HSE06 with spin–orbit coupling predicts that conduction-band electrons in Rb$_{2}$H$_{7}$P$_{3}$O$_{9}$ in P$\bar{1}$, #2 has a maximum S²σ/τ at 300 K of 5.5 ×10¹⁰ W/(m K² s), a maximum S²σ/τ at 600 K of 8.6 ×10¹⁰ W/(m K² s) and a maximum S²σ/τ at 900 K of 8.9 ×10¹⁰ W/(m K² s).
r²SCAN+rVV10 with HSE06 band edges predicts that the P2/c InNbO$_{4}$(110)/P$\bar{4}$m2 InGaAs$_{2}$(100) [zincblende (110)] heterojunction has a valence band offset of the film with respect to the substrate of -2.94 eV and a conduction band offset of the film with respect to the substrate of 1.37 eV.
r²SCAN gives NbBO$_{4}$ in I4$_{1}$/a, #88 a G of 138 GPa and a Young's modulus (Y) of 359 GPa.
r²SCAN gives Ba₂HFI₂ in P4̄m2, no. 115 (uniaxial ε_[110] = +1.6%, ε⊥ = 0) a lowest optical phonon frequency at Γ (imaginary shown as negative) of 62.02 cm-1, a relative permittivity ε$_{r}$ (electronic contribution, averaged over directions) of 3.784 and a directionally averaged long-wavelength refractive index of 1.945.
r²SCAN predicts that Ga$_{2}$AlBN$_{4}$ in P$\bar{4}$2m, #111 ((001) biaxial strain, ε = +1.5%) has a lowest optical phonon frequency at Γ (imaginary shown as negative) of 203.5 cm-1, an isotropic average of the lattice thermal conductivity tensor at 300 K of 66.93 W/mK, a phonon thermal conductivity κ$_{ph}$ in the plane normal to c at 300 K of 71.65 W/mK, a c-axis lattice thermal conductivity at 300 K of 57.50 W/mK and a κ$_{l}$,avg (300 K, no isotope scattering) of 71.06 W/mK.
r²SCAN gives SmZnPO in R$\bar{3}$m, #166 an electron Fröhlich coupling constant of 1.11, a binding energy of the electron polaron of 55 meV, a polaronic electron mass of 0.93 m0, a Frohlich coupling strength for holes of 0.929, a h⁺ polaron binding energy of 46 meV and a h⁺ polaron eff. mass of 0.54 m0.
r²SCAN gives CdZnSi2P4 in I-4 (remark: signs depend on the cell's orientation) a clamped-ion electro-optic coefficient r$_{41}$ of -2.89 pm/V, a clamped-ion electro-optic coefficient r$_{63}$ of -2.88 pm/V, a clamped-ion electro-optic coefficient r$_{51}$ of 0.07 pm/V and a clamped-ion electro-optic coefficient r$_{13}$ of 0.07 pm/V.
r²SCAN gives a Li$_{2}$TaO$_{3}$(105) slab in Immm, #71 (top layer Li, then O) a half the trace of the surface stress tensor (tensile positive) of -0.8 N/m.
r²SCAN predicts that La$_{2}$ZnAl in Fm$\bar{3}$m, #225 has an ε$_{2}$ at 3 eV excluding the intraband (Drude) term of 9.9 and an ε$_{2}$ at 5 eV excluding the intraband (Drude) term of 5.0.
r²SCAN shifted to the HSE06 gap with spin–orbit coupling gives Rb$_{3}$TlI$_{4}$ in I4/mmm, #139 a n$_{o}$(589 nm) of 1.98 and a refractive index along the c axis at 589 nm of 1.94.
r²SCAN gives Hg$_{5}$O$_{4}$Br$_{2}$ in Ibam, #72 a low-frequency dielectric constant of 18.5.
r²SCAN+rVV10 predicts that PdVSe5 in Cmcm has an average volume per atom of 21.2 Å3/atom.
r²SCAN predicts that La$_{12}$ZrIn$_{3}$ in P4/mmm, #123 (remark: metallic, and in good metals electrons carry most of the heat) has a Pugh ratio (K/G) of 1.81, a longitudinal sound velocity of 3.05 km/s, a transverse speed of sound of 1.72 km/s, a mean sound speed of 1.91 km/s, a characteristic Debye temperature Θ of 178 K and a lower limit of lattice thermal conductivity of 0.35 W/mK.
r²SCAN+rVV10 predicts that a Ba$_{4}$CaS$_{5}$(10$\bar{1}$4) slab in R$\bar{3}$m, #166 (top layer S, then Ba, S and Ba, from the bulk band edges) has a valence band maximum below the vacuum level of 5.38 eV.
r²SCAN predicts that YAgMo2O8 in I-4m2 has an electron occupation of the 2p subshell per oxygen atom of 4.8 and a mean energy of the filled oxygen 2p states measured from the valence band edge of -3.72 eV.
PET-MAD-S 1.6+D3(BJ) (machine-learned potential) gives InS in R3m (-3.6% biaxial strain in the (0001) plane) a strain energy E$_{s}$ of 25.68 meV atom⁻¹ and a mean in-plane stress σ$_{∥}$ (positive = tensile) of -4.608 GPa.